First-principles data

| compound | symmetry | theory | magnetic moment [μB/formula unit] |
|---|---|---|---|
| ZnBeSi$_2$N$_4$ | No. 82 | hybrid DFT (HSE06) | 0.00 |